Formula & Space group & System & Method & Thermopower at 300 K for a doping level of 1e+18 cm⁻³ [μV K⁻¹] & Thermopower at 300 K for a doping level of 1e+19 cm⁻³ [μV K⁻¹] & Thermopower at 300 K for a doping level of 1e+20 cm⁻³ [μV K⁻¹] & Thermopower at 300 K for a doping level of 1e+21 cm⁻³ [μV K⁻¹] \\
\hline
Zn2TiO4 & Fd-3m & electrons & r²SCAN with spin–orbit coupling & -830 & -632 & -434 & -238 \\